formula & symmetry & system & method & margin from the conduction edge up to the lowest empty d level by G0W0 from HSE06 [eV] \\
\hline
Ti$_{5}$FeO$_{12}$ & F222, No. 22 & start: HSE06 & spin-polarised G0W0 from HSE06 & 0.00 \\